Task: estimate the r²SCAN+rVV10 result for K3Cu2Br2Cl5 (space group I4/mmm, #139).
Answer: volume 24.3 Å³ per atom

Task: estimate the r²SCAN with HSE06 band edges result for the Ni_Mg defect in Mg2Si2As3P (space group C2, #5).
Answer: emission width at 300 K (hole capture at charge -1) 0.22 eV

Task: estimate the r²SCAN result for cubic CuIr2S4.
Answer: resistivity rise at 300 K 0.37 % per K, resistivity at 77 K 23 μΩ cm, resistivity of 8nm wire along best of three axes at 300 K 170 μΩ cm, current weighted mean free path at 300 K 1.8 nm, Drude lifetime at 300 K 6.6 fs and electronic thermal conductivity by Wiedemann Franz at 300 K 5.1 W/(m K)

Task: estimate the r²SCAN+rVV10 result for C24H20BRb (space group I-42m, #121).
Answer: field gradient Vzz (Rb) -2.35 ×10²¹ V/m², field gradient's asymmetry (Rb) 0.00, quadrupole coupling size (Rb) 7.58 MHz, highest NQR line (Rb) 3.79 MHz, field gradient Vzz (B) 0.041 ×10²¹ V/m² and field gradient's asymmetry (B) 0.00